Calculated properties

We ran hybrid DFT (HSE06) on the magnesium cadmium fluoride MgCd$_{2}$F$_{6}$ in #162 (in the unit cell of MgZn$_{2}$F$_{6}$) and found that its calculated band-gap energy is 6.2 eV.
We ran hybrid DFT (HSE06) on C13H9FN2O4 in P21 and found that its calculated band-gap energy is 4.1 eV.
We ran hybrid DFT (HSE06) on Li$_{2}$Mn$_{3}$O$_{10}$Si$_{3}$ in #15 and found that its calculated band-gap energy is 4.3 eV.
We ran HISS on zinc(II) selenide in #180 and found that its calculated band-gap energy is 2.1 eV. Experiment gives ZnSe (phase not stated) a band gap of 2.7 eV (300 K, direct; zincblende and wurtzite not distinguished).
We ran hybrid DFT (HSE06) on the tantalum molybdenum nitride Ta$_{3}$MoN$_{2}$ in #156 (biaxial ε$_{∥}$ = +3%, (0001) plane) and found that its calculated band-gap energy is 0.0 eV.
We ran hybrid DFT (HSE06) on the cesium rubidium calcium fluoride Cs$_{2}$RbCaF$_{5}$ in #71 and found that its calculated band-gap energy is 7.5 eV.
We ran DFT (r2SCAN) on TaMnIr2 in P4/mmm and found that its calculated band-gap energy is 0.0 eV.
We ran r2SCAN+rVV10 on CdIn3AsTe4 in P1 and found that its calculated band-gap energy is 1.0 eV.
We ran r2SCAN+rVV10 on Cr$_{4}$P$_{3}$Sb$_{2}$ in #6 and found that its calculated band-gap energy is 0.0 eV.
We ran hybrid DFT (HSE06) on high-pressure clinoenstatite (magnesium metasilicate) and found that its calculated band-gap energy is 6.7 eV. Experimentally, MgSiO3 (enstatite, Pbca) has a band gap of 8.8 eV (300 K, normal-incidence specular reflectance).
We ran hybrid DFT (HSE06) on LiLaPt2Ge2 in P-3m1 and found that its calculated band-gap energy is 0.0 eV.
We ran TM on Al$_{2}$Ba$_{2}$O$_{9}$SnSr in #164 and found that its calculated band-gap energy is 0.0 eV.
We ran r2SCAN+rVV10 on Ag$_{2}$HgSe$_{2}$SiTe$_{2}$ in #5 and found that its calculated band-gap energy is 0.6 eV.
When SnBr2 in Pnma (+1.5% uniaxial strain along [001]) is calculated with rev-vdW-DF2, the calculated band-gap energy is 2.4 eV. Measurements on unstrained SnBr2 (Pnma) find a band gap of 3.4 eV.
When C$_{16}$H$_{16}$N$_{2}$S$_{2}$ in #2 is calculated with hybrid DFT (HSE06), the calculated band-gap energy is 3.7 eV.
When mixed-valence perovskite AuCsI$_{3}$ (r2SCAN+rVV10 optimized structure) is calculated with PBEsol with its own U and V, the calculated band-gap energy is 0.2 eV. As measured, AuCsI3 (I4/mmm) has a band gap of 1.31 eV.
When intermetallic RhCo$_{3}$Ag$_{3}$Pt in #115 is calculated with PBEsol+SOC, the calculated band-gap energy is 0.0 eV.
When LiAsF6·H2O in Imma is calculated with DFT (r2SCAN), the calculated band-gap energy is 5.7 eV.
We ran GW (G0W0@r2SCAN) on In$_{2}$SSe$_{2}$ in #12 and found that its calculated band-gap energy is 2.2 eV.
When the gallium antimonide Ga$_{2}$Sb in #194 (ε_[0001] = -1.2%, uniaxial) is calculated with MVS, the calculated band-gap energy is 0.0 eV.
We ran r2SCAN+rVV10 on Be$_{2}$Cd$_{2}$S$_{3}$Se in #160 (ε_[1-100] = -1%, uniaxial) and found that its calculated band-gap energy is 2.0 eV.
When the mercury thallium lead bromide HgTl$_{2}$PbBr$_{4}$ in #12 (biaxial ε$_{∥}$ = -1.5%, (100) plane) is calculated with hybrid DFT (HSE06), the calculated band-gap energy is 2.3 eV.
When the yttrium scandium indium nitride YSc$_{2}$InN$_{4}$ in #139 is calculated with hybrid DFT (HSE06), the calculated band-gap energy is 1.6 eV.
When Cu$_{3}$F$_{5}$O in #4 is calculated with DFT (r2SCAN), the calculated band-gap energy is 0.0 eV.